Cs$_{4}$BeAsP (R3m, rhombohedral); DFT (PBEsol); hole mass (harmonic mean over directions) 1.062 m_e
TlVF8 (Amm2); WC (remark: doubtful); hole mass (harmonic mean over directions) 1.748 m_e
Ga2Te5 (I4/m), +3.38% shear strain between [001] and [100]; SCAN (remark: doubtful); hole mass (harmonic mean over directions) 0.472 m_e
Ca$_{2}$ZnF$_{6}$ (P$\bar{3}$m1, trigonal); mBEEF (remark: doubtful); hole mass (harmonic mean over directions) 2.346 m_e
In2Si2O7 (C2/m), +1.6% uniaxial strain along [001]; r2SCAN meta-GGA (remark: doubtful); hole mass (harmonic mean over directions) 2.320 m_e
Cs$_{2}$SiS$_{3}$ (C2/m, monoclinic), +3% strain along [100], no Poisson relaxation; EV93 (remark: doubtful); hole mass (harmonic mean over directions) 3.045 m_e
Ta4Fe2NiPdSn4 (I-4); DFT (PBEsol); hole mass (harmonic mean over directions) 1.310 m_e; shear modulus (Hill average) 81.24 GPa; Young's modulus (Hill average) 210.9 GPa; elastic constant C11 290.9 GPa; elastic constant C12 115.0 GPa
NaGaSe$_{2}$ (I$\bar{4}$2d, tetragonal); DFT (PBEsol); hole mass (harmonic mean over directions) 0.448 m_e
CoPTe (P2$_{1}$3, cubic); DFT (PBEsol); hole mass (harmonic mean over directions) 0.335 m_e; shear modulus (Hill average) 101.8 GPa; Young's modulus (Hill average) 246.3 GPa; elastic constant C11 326.4 GPa; elastic constant C12 49.14 GPa
In$_{3}$Ga$_{4}$PAs$_{6}$ (R3m, rhombohedral); r2SCAN meta-GGA (remark: doubtful: the gap is so narrow that the bands may be inverted); hole mass (harmonic mean over directions) 0.065 m_e
MgAl$_{2}$B$_{2}$O$_{7}$ (R32, rhombohedral); DFT (PBEsol) (remark: doubtful); hole mass (harmonic mean over directions) 3.780 m_e
AgCuIn2Se2S2 (P1); r2SCAN meta-GGA; hole mass (harmonic mean over directions) 0.236 m_e; highest zone-centre vibration of the computed cell 304.9 cm⁻¹; energy of mixing from AgCuIn2Se4 and AgCuIn2S4 in the I-4 structure 1.584 meV/atom